Computed values

[DFT (r2SCAN)] YTi2As3 [I4/mmm], on the lattice of YSc2As3: calculated energy gap = 0.00 eV